Calculated properties

[self-consistent phonons (a learned potential corrected by r2SCAN, on DFT's structure as the potential relaxed it when warm)] Pb2Cd3O7 in No. 36: temperature from which it is stable by SCPH in a potential corrected to r2SCAN = 380 K, anharmonicity σ, without zero-point motion, at 600 K by SCPH in a potential corrected to r2SCAN = 0.37, static frequency of the softest mode that doubles the cell at 600 K by SCPH in a potential corrected to r2SCAN = 31 cm⁻¹, static frequency of the lowest optical mode at Γ at 600 K by SCPH in a potential corrected to r2SCAN = 39 cm⁻¹, lowest static frequency in the superlattice at 600 K by SCPH in a potential corrected to r2SCAN = 31 cm⁻¹, vibrational entropy at 600 K by SCPH in a potential corrected to r2SCAN = 505 J/(mol K)